With DFT (r2SCAN), we obtain for Nb4SnSiC2 (P-6m2) a formation enthalpy of -0.54 eV per atom.

Calculations on ZrSc2O (Cmmm) with r2SCAN+rVV10 yield a formation enthalpy of -1.61 eV per atom.

With DFT (r2SCAN), we obtain for BiMg3N (Pm-3m) a formation enthalpy of -0.64 eV per atom.

Calculations on HfCu4O4 (Immm) with DFT (r2SCAN) yield a formation enthalpy of -1.49 eV per atom.

With DFT (r2SCAN), we obtain for Ir3Rh2Y2B4 (Fmmm) a formation enthalpy of -0.80 eV per atom.

Calculations on RuBaO4 (I41/amd) with hybrid DFT (HSE06) yield a formation enthalpy of -1.66 eV per atom.

Calculations on BaTlO3 (Pm-3m) with DFT-PBEsol yield a formation enthalpy of -1.37 eV per atom.

Calculations on HgZn4Se2Te3 (R3m) with DFT (LDA) (remark: doubtful: it includes the strain energy of another functional's geometry) yield a formation enthalpy of -0.36 eV per atom.

Calculations on NbHf2YO8 (I-4m2) with MACE-MPA-0+D3(BJ) (machine-learned potential) yield a formation enthalpy of -3.16 eV per atom.

With r2SCAN+U+rVV10, we obtain for TlFe2Br8 (C2/m) a formation enthalpy of -0.61 eV per atom.

With hybrid DFT (HSE06), we obtain for Li3TeS3F (R3m) a formation enthalpy of -1.30 eV per atom.

Calculations on CeCaRb2S4 (P2/m) with r2SCAN+rVV10 yield a formation enthalpy of -1.98 eV per atom.

Calculations on Sc3GaTe2 (C2/m) with DFT (r2SCAN) yield a formation enthalpy of -1.09 eV per atom.

With SevenNet-l3i5 (machine-learned potential), we obtain for Al5Co6Si (Cmmm) a formation enthalpy of -0.65 eV per atom.

Calculations on Sn3Nb5O15 (Cm) with DFT (r2SCAN) yield a formation enthalpy of -2.45 eV per atom.

Calculations on Al3ZnBa4 (Pmm2) with DFT (r2SCAN) yield a formation enthalpy of -0.20 eV per atom.